P2TeO6F2 (P-3, trigonal), hole carriers by HSE06 + spin-orbit coupling → 300 K Seebeck coefficient when doped to 1e+18 carriers per cubic centimeter 640 μV/K, 300 K Seebeck coefficient when doped to 1e+19 carriers per cubic centimeter 442 μV/K, 300 K Seebeck coefficient when doped to 1e+20 carriers per cubic centimeter 248 μV/K, 300 K Seebeck coefficient when doped to 1e+21 carriers per cubic centimeter 89 μV/K
Mg4SnGe (R-3m, rhombohedral), hole carriers by r2SCAN + spin-orbit coupling (remark: The undoped crystal's own electrons and holes change the coefficient by 10 μV/K or more up to 10¹⁹ per cm³ at 300 K, up to 10¹⁹ at 600 K and up to 10²⁰ at 900 K, and the second set's often at heavier doping and lower temperature too. Those values, of which some even have their sign reversed, hang on the gap, and on giving electrons and holes the same relaxation time. r2SCAN usually makes a gap too narrow. HSE06 gives these bands a gap of 0.13 eV) → 300 K Seebeck coefficient when doped to 1e+18 carriers per cubic centimeter 16 μV/K, 300 K Seebeck coefficient when doped to 1e+19 carriers per cubic centimeter 161 μV/K, 300 K Seebeck coefficient when doped to 1e+20 carriers per cubic centimeter 91 μV/K, 300 K Seebeck coefficient when doped to 1e+21 carriers per cubic centimeter 32 μV/K
CaB2S3O13 (P21/m), electrons by HSE06 + spin-orbit coupling → 300 K Seebeck coefficient when doped to 1e+18 carriers per cubic centimeter -423 μV/K, 300 K Seebeck coefficient when doped to 1e+19 carriers per cubic centimeter -232 μV/K, 300 K Seebeck coefficient when doped to 1e+20 carriers per cubic centimeter -87 μV/K
Ag2GeS3 (Cc, monoclinic), electron carriers by HSE06 + spin-orbit coupling → 300 K Seebeck coefficient when doped to 1e+18 carriers per cubic centimeter -287 μV/K, 300 K Seebeck coefficient when doped to 1e+19 carriers per cubic centimeter -117 μV/K, 300 K Seebeck coefficient when doped to 1e+20 carriers per cubic centimeter -32 μV/K
KAsOF4 (P21/c, monoclinic), hole carriers by r2SCAN + spin-orbit coupling (remark: The holes are so heavy that they may hop rather than move in bands, which the calculation assumes) → 300 K Seebeck coefficient when doped to 1e+18 carriers per cubic centimeter 761 μV/K, 300 K Seebeck coefficient when doped to 1e+19 carriers per cubic centimeter 563 μV/K, 300 K Seebeck coefficient when doped to 1e+20 carriers per cubic centimeter 364 μV/K, 300 K Seebeck coefficient when doped to 1e+21 carriers per cubic centimeter 165 μV/K
strontium nitride hydride (R-3m, rhombohedral), hole carriers by r2SCAN + spin-orbit coupling (remark: The holes are so heavy that they may hop rather than move in bands, which the calculation assumes) → 300 K Seebeck coefficient when doped to 1e+18 carriers per cubic centimeter 875 μV/K, 300 K Seebeck coefficient when doped to 1e+19 carriers per cubic centimeter 677 μV/K, 300 K Seebeck coefficient when doped to 1e+20 carriers per cubic centimeter 478 μV/K, 300 K Seebeck coefficient when doped to 1e+21 carriers per cubic centimeter 280 μV/K
SrMgGe2O6 (C2/c), electrons by HSE06 + spin-orbit coupling → 300 K Seebeck coefficient when doped to 1e+18 carriers per cubic centimeter -373 μV/K, 300 K Seebeck coefficient when doped to 1e+19 carriers per cubic centimeter -185 μV/K, 300 K Seebeck coefficient when doped to 1e+20 carriers per cubic centimeter -55 μV/K
2H-YCuO2, electron carriers by HSE06 + spin-orbit coupling → 300 K Seebeck coefficient when doped to 1e+18 carriers per cubic centimeter -563 μV/K, 300 K Seebeck coefficient when doped to 1e+19 carriers per cubic centimeter -366 μV/K, 300 K Seebeck coefficient when doped to 1e+20 carriers per cubic centimeter -180 μV/K, 300 K Seebeck coefficient when doped to 1e+21 carriers per cubic centimeter -56 μV/K
huntite-type thulium aluminum borate, electron carriers by hybrid DFT (HSE06) → 300 K Seebeck coefficient when doped to 1e+18 carriers per cubic centimeter -659 μV/K, 300 K Seebeck coefficient when doped to 1e+19 carriers per cubic centimeter -462 μV/K, 300 K Seebeck coefficient when doped to 1e+20 carriers per cubic centimeter -268 μV/K, 300 K Seebeck coefficient when doped to 1e+21 carriers per cubic centimeter -102 μV/K
BiGa2OF7 (Imm2, orthorhombic), hole carriers by HSE06 + spin-orbit coupling → 300 K Seebeck coefficient when doped to 1e+18 carriers per cubic centimeter 734 μV/K, 300 K Seebeck coefficient when doped to 1e+19 carriers per cubic centimeter 536 μV/K, 300 K Seebeck coefficient when doped to 1e+20 carriers per cubic centimeter 337 μV/K, 300 K Seebeck coefficient when doped to 1e+21 carriers per cubic centimeter 143 μV/K
AuAsSe (Pca21, orthorhombic), hole carriers by HSE06 + spin-orbit coupling → 300 K Seebeck coefficient when doped to 1e+18 carriers per cubic centimeter 549 μV/K, 300 K Seebeck coefficient when doped to 1e+19 carriers per cubic centimeter 352 μV/K, 300 K Seebeck coefficient when doped to 1e+20 carriers per cubic centimeter 169 μV/K, 300 K Seebeck coefficient when doped to 1e+21 carriers per cubic centimeter 36 μV/K
La2SiO5 (P21/c), holes by HSE06 + spin-orbit coupling (remark: The holes are so heavy that they may hop rather than move in bands, which the calculation assumes) → 300 K Seebeck coefficient when doped to 1e+18 carriers per cubic centimeter 790 μV/K, 300 K Seebeck coefficient when doped to 1e+19 carriers per cubic centimeter 592 μV/K, 300 K Seebeck coefficient when doped to 1e+20 carriers per cubic centimeter 394 μV/K, 300 K Seebeck coefficient when doped to 1e+21 carriers per cubic centimeter 198 μV/K
Ca2WO5 (P21/c, monoclinic), hole carriers by r2SCAN + spin-orbit coupling (remark: The holes are so heavy that they may hop rather than move in bands, which the calculation assumes) → 300 K Seebeck coefficient when doped to 1e+18 carriers per cubic centimeter 710 μV/K, 300 K Seebeck coefficient when doped to 1e+19 carriers per cubic centimeter 512 μV/K, 300 K Seebeck coefficient when doped to 1e+20 carriers per cubic centimeter 319 μV/K, 300 K Seebeck coefficient when doped to 1e+21 carriers per cubic centimeter 146 μV/K
InGa2As3 (Cc), electrons by HSE06 + spin-orbit coupling → 300 K Seebeck coefficient when doped to 1e+18 carriers per cubic centimeter -138 μV/K, 300 K Seebeck coefficient when doped to 1e+19 carriers per cubic centimeter -41 μV/K
Ba3La4O9 (R3, rhombohedral), electron carriers by r2SCAN + spin-orbit coupling → 300 K Seebeck coefficient when doped to 1e+18 carriers per cubic centimeter -441 μV/K, 300 K Seebeck coefficient when doped to 1e+19 carriers per cubic centimeter -248 μV/K, 300 K Seebeck coefficient when doped to 1e+20 carriers per cubic centimeter -90 μV/K, 300 K Seebeck coefficient when doped to 1e+21 carriers per cubic centimeter -1 μV/K
RbPaF6 (Cmme, orthorhombic), hole carriers by r2SCAN + spin-orbit coupling (remark: The holes are so heavy that they may hop rather than move in bands, which the calculation assumes) → 300 K Seebeck coefficient when doped to 1e+18 carriers per cubic centimeter 776 μV/K, 300 K Seebeck coefficient when doped to 1e+19 carriers per cubic centimeter 577 μV/K, 300 K Seebeck coefficient when doped to 1e+20 carriers per cubic centimeter 379 μV/K, 300 K Seebeck coefficient when doped to 1e+21 carriers per cubic centimeter 183 μV/K
Au2P3 (C2/m, monoclinic), electron carriers by HSE06 + spin-orbit coupling → 300 K Seebeck coefficient when doped to 1e+18 carriers per cubic centimeter -18 μV/K, 300 K Seebeck coefficient when doped to 1e+19 carriers per cubic centimeter -45 μV/K, 300 K Seebeck coefficient when doped to 1e+20 carriers per cubic centimeter -26 μV/K
olivine-type calcium orthogermanate, electron carriers by HSE06 + spin-orbit coupling → 300 K Seebeck coefficient when doped to 1e+18 carriers per cubic centimeter -392 μV/K, 300 K Seebeck coefficient when doped to 1e+19 carriers per cubic centimeter -203 μV/K, 300 K Seebeck coefficient when doped to 1e+20 carriers per cubic centimeter -63 μV/K
In2TeSe (P-6m2), holes by HSE06 + spin-orbit coupling → 300 K Seebeck coefficient when doped to 1e+18 carriers per cubic centimeter 370 μV/K, 300 K Seebeck coefficient when doped to 1e+19 carriers per cubic centimeter 186 μV/K, 300 K Seebeck coefficient when doped to 1e+20 carriers per cubic centimeter 58 μV/K
CaTiGeO5 (C2/c, monoclinic), hole carriers by r2SCAN + spin-orbit coupling → 300 K Seebeck coefficient when doped to 1e+18 carriers per cubic centimeter 728 μV/K, 300 K Seebeck coefficient when doped to 1e+19 carriers per cubic centimeter 530 μV/K, 300 K Seebeck coefficient when doped to 1e+20 carriers per cubic centimeter 334 μV/K, 300 K Seebeck coefficient when doped to 1e+21 carriers per cubic centimeter 154 μV/K
RbLiCrO4 (P31c, trigonal), electron carriers by r2SCAN + spin-orbit coupling (remark: The electrons are so heavy that they may hop rather than move in bands, which the calculation assumes) → 300 K Seebeck coefficient when doped to 1e+18 carriers per cubic centimeter -812 μV/K, 300 K Seebeck coefficient when doped to 1e+19 carriers per cubic centimeter -613 μV/K, 300 K Seebeck coefficient when doped to 1e+20 carriers per cubic centimeter -415 μV/K, 300 K Seebeck coefficient when doped to 1e+21 carriers per cubic centimeter -215 μV/K
Cu2MgSiSe3S (Cm, monoclinic), hole carriers by r2SCAN + spin-orbit coupling → 300 K Seebeck coefficient when doped to 1e+18 carriers per cubic centimeter 567 μV/K, 300 K Seebeck coefficient when doped to 1e+19 carriers per cubic centimeter 372 μV/K, 300 K Seebeck coefficient when doped to 1e+20 carriers per cubic centimeter 195 μV/K, 300 K Seebeck coefficient when doped to 1e+21 carriers per cubic centimeter 92 μV/K
Ag2SnTeS2 (Cmc21, orthorhombic), hole carriers by r2SCAN + spin-orbit coupling (remark: The undoped crystal's own electrons and holes change the coefficient by 10 μV/K or more up to 10¹⁸ per cm³ at 600 K and up to 10¹⁹ at 900 K, and the second set's often at heavier doping and lower temperature too. Those values, of which some even have their sign reversed, hang on the gap, and on giving electrons and holes the same relaxation time. r2SCAN usually makes a gap too narrow. HSE06 gives these bands a gap of 1.06 eV) → 300 K Seebeck coefficient when doped to 1e+18 carriers per cubic centimeter 540 μV/K, 300 K Seebeck coefficient when doped to 1e+19 carriers per cubic centimeter 346 μV/K, 300 K Seebeck coefficient when doped to 1e+20 carriers per cubic centimeter 170 μV/K, 300 K Seebeck coefficient when doped to 1e+21 carriers per cubic centimeter 63 μV/K
Ba2ZnGe2O7 (P-421m, tetragonal), electron carriers by r2SCAN + spin-orbit coupling → 300 K Seebeck coefficient when doped to 1e+18 carriers per cubic centimeter -374 μV/K, 300 K Seebeck coefficient when doped to 1e+19 carriers per cubic centimeter -186 μV/K, 300 K Seebeck coefficient when doped to 1e+20 carriers per cubic centimeter -55 μV/K
Sr2Sc2(B2O5)(BO3)2 (P-1, triclinic), electron carriers by r2SCAN + spin-orbit coupling (remark: The electrons are so heavy that they may hop rather than move in bands, which the calculation assumes) → 300 K Seebeck coefficient when doped to 1e+18 carriers per cubic centimeter -740 μV/K, 300 K Seebeck coefficient when doped to 1e+19 carriers per cubic centimeter -541 μV/K, 300 K Seebeck coefficient when doped to 1e+20 carriers per cubic centimeter -343 μV/K, 300 K Seebeck coefficient when doped to 1e+21 carriers per cubic centimeter -143 μV/K
Ag3Hg2In3Te8 (P-4, tetragonal), hole carriers by HSE06 + spin-orbit coupling → 300 K Seebeck coefficient when doped to 1e+18 carriers per cubic centimeter 429 μV/K, 300 K Seebeck coefficient when doped to 1e+19 carriers per cubic centimeter 242 μV/K, 300 K Seebeck coefficient when doped to 1e+20 carriers per cubic centimeter 92 μV/K, 300 K Seebeck coefficient when doped to 1e+21 carriers per cubic centimeter 29 μV/K
LiSrSb (Pnma, orthorhombic), hole carriers by HSE06 + spin-orbit coupling → 300 K Seebeck coefficient when doped to 1e+18 carriers per cubic centimeter 337 μV/K, 300 K Seebeck coefficient when doped to 1e+19 carriers per cubic centimeter 161 μV/K, 300 K Seebeck coefficient when doped to 1e+20 carriers per cubic centimeter 67 μV/K
Y2SnTe4 (C2/m, monoclinic), electron carriers by r2SCAN + spin-orbit coupling (remark: The undoped crystal's own electrons and holes change the coefficient by 10 μV/K or more up to 10¹⁸ per cm³ at 600 K and up to 10¹⁹ at 900 K, and the second set's often at heavier doping and lower temperature too. Those values hang on the gap, and on giving electrons and holes the same relaxation time. r2SCAN usually makes a gap too narrow. HSE06 gives these bands a gap of 0.77 eV) → 300 K Seebeck coefficient when doped to 1e+18 carriers per cubic centimeter -489 μV/K, 300 K Seebeck coefficient when doped to 1e+19 carriers per cubic centimeter -298 μV/K, 300 K Seebeck coefficient when doped to 1e+20 carriers per cubic centimeter -139 μV/K, 300 K Seebeck coefficient when doped to 1e+21 carriers per cubic centimeter -29 μV/K
tungsten diselenide (P63mc, hexagonal), electron carriers by r2SCAN + spin-orbit coupling (remark: The undoped crystal's own electrons and holes change the coefficient by 10 μV/K or more up to 10¹⁸ per cm³ at 900 K, and the second set's often at heavier doping and lower temperature too. Those values hang on the gap, and on giving electrons and holes the same relaxation time. r2SCAN usually makes a gap too narrow. HSE06 gives these bands a gap of 1.46 eV) → 300 K Seebeck coefficient when doped to 1e+18 carriers per cubic centimeter -571 μV/K, 300 K Seebeck coefficient when doped to 1e+19 carriers per cubic centimeter -374 μV/K, 300 K Seebeck coefficient when doped to 1e+20 carriers per cubic centimeter -186 μV/K, 300 K Seebeck coefficient when doped to 1e+21 carriers per cubic centimeter -70 μV/K
CaCu4As2 (R-3m, rhombohedral), hole carriers by r2SCAN + spin-orbit coupling (remark: The undoped crystal's own electrons and holes change the coefficient by 10 μV/K or more up to 10²¹ per cm³ at 300 K, up to 10²¹ at 600 K and up to 10²¹ at 900 K, and the second set's often at heavier doping and lower temperature too. Those values, of which some even have their sign reversed, hang on the overlap, and on giving electrons and holes the same relaxation time. r2SCAN can close a real gap. HSE06 gives these bands no gap) → 300 K Seebeck coefficient when doped to 1e+18 carriers per cubic centimeter -10 μV/K, 300 K Seebeck coefficient when doped to 1e+19 carriers per cubic centimeter -10 μV/K, 300 K Seebeck coefficient when doped to 1e+20 carriers per cubic centimeter -11 μV/K, 300 K Seebeck coefficient when doped to 1e+21 carriers per cubic centimeter -15 μV/K
SrSnSiS4 (P21/m, monoclinic), electron carriers by HSE06 + spin-orbit coupling → 300 K Seebeck coefficient when doped to 1e+18 carriers per cubic centimeter -585 μV/K, 300 K Seebeck coefficient when doped to 1e+19 carriers per cubic centimeter -387 μV/K, 300 K Seebeck coefficient when doped to 1e+20 carriers per cubic centimeter -191 μV/K, 300 K Seebeck coefficient when doped to 1e+21 carriers per cubic centimeter -29 μV/K
barium tellurite (P21/m, monoclinic), electron carriers by r2SCAN + spin-orbit coupling → 300 K Seebeck coefficient when doped to 1e+18 carriers per cubic centimeter -656 μV/K, 300 K Seebeck coefficient when doped to 1e+19 carriers per cubic centimeter -458 μV/K, 300 K Seebeck coefficient when doped to 1e+20 carriers per cubic centimeter -260 μV/K, 300 K Seebeck coefficient when doped to 1e+21 carriers per cubic centimeter -71 μV/K